Calculated properties

1. In2Se5 (Cc, no. 9): r2SCAN+rVV10 mean Bader effective charge QB of In 1.12 e, mean Bader effective charge QB of Se -0.45 e